DFT results

At the r2SCAN level, AgInSn [F-43m, no. 216] shows a volume of the unit cell of 295.7 Å³, a number of formula units Z of 4 and a volume per atom of 24.64 Å³.